Calculated properties

According to SevenNet-0 (machine-learned potential), Mg2STe in Cm has a cell volume V of 904.1 Å³, a number of formula units Z of 8 and a volume per atom of 28.25 Å³.

At the DFT-r2SCAN level, Lu2MgHfO6 in R3 shows a unit-cell volume (hexagonal axes) of 373.5 Å³ and a number of formula units Z of 3.

According to DFT-r2SCAN, K3Ta(O2)4 in I-42m has a volume of the conventional unit cell of 360.0 Å³ and a number of atoms in the cell of 24.

At the DFT-PBEsol level, KIrTe2 in P-3m1 shows a conventional cell volume of 110.7 Å³, a number of formula units Z of 1 and a volume per atom of 27.67 Å³.

According to DFT-r2SCAN, BaSrPI in R-3m has a cell volume (hexagonal axes) of 905.5 Å³ and a number of formula units Z of 6.

At the optB88-vdW level, WNiB in Cmcm shows a unit cell volume (12 atoms) of 127.4 Å³.

According to DFT-PBEsol, Pb2F3Cl in R3m has a volume of the conventional unit cell (hexagonal axes) of 370.3 Å³ and a number of atoms in the cell of 18.

According to rev-vdW-DF2, GeSSe in P3m1 has a conventional cell volume of 128.2 Å³, a number of atoms in the cell of 6 and a volume per atom of 21.37 Å³.

At the PET-OMat-S (machine-learned potential) level, SiSn in Cm shows a cell volume of 443.0 Å³ and a number of atoms in the cell of 16.

At the DFT-r2SCAN level, InGa2AlSb4 in Amm2 shows a volume of the conventional unit cell of 488.7 Å³, a number of formula units Z of 2 and a volume per atom of 30.55 Å³.

At the rev-vdW-DF2 level, Ta2V3 in Fmmm shows a unit-cell volume (Z = 4) of 305.1 Å³.

At the MACE-MPA-0 (machine-learned potential) level, In3Al2As4P in R3m shows a conventional cell volume (hexagonal axes) of 790.1 Å³, a number of formula units Z of 3 and a volume per atom of 26.34 Å³.